DFT results

When CaAlSiH (P3m1) is calculated with the Wannier-Mott model (on r²SCAN's masses and permittivity) (remark: by the Wannier-Mott model), the theoretical binding energy of the exciton that the optical gap counts is 0.02 eV.